First-principles data

clinopyroxene CaZnGe2O6 (space group C2/c)
functional: r2SCAN
volume of the unit cell (Z = 4): 477.6 Å³

TbSeO3Cl (space group Pnma)
functional: SevenNet-0 (machine-learned potential)
volume of the unit cell (24 atoms): 471.4 Å³

PdAg3 (space group No. 221)
functional: PBEsol
volume of the unit cell: 64.21 Å³
number of atoms in the cell: 4
volume per atom: 16.05 Å³

T′-praseodymium cuprate (space group No. 139)
functional: r2SCAN
volume of the unit cell (Z = 2): 196.4 Å³